Computed values

- Te2SeSO8 [No. 8]: DFT-PBEsol CBM effective mass 0.51 m_e
- Ca(O2)Cl2 [C2/m]: r2SCAN+rVV10 CBM effective mass 32.00 m_e
- CdSn3O4 [No. 107]: rVV10 CBM effective mass 0.88 m_e
- CuZrS3 [No. 11]: DFT-r2SCAN CBM effective mass 2.30 m_e
- double perovskite Sr2AlTaO6 [No. 225]: DFT-r2SCAN CBM effective mass 1.00 m_e
- LaTbNBr3 [No. 12]: r2SCAN+rVV10 CBM effective mass 1.60 m_e
- K2H2P2O6·2H2O [No. 14]: DFT-r2SCAN CBM effective mass 1.00 m_e
- BaInAlTe4 [No. 125]: TASK CBM effective mass 0.25 m_e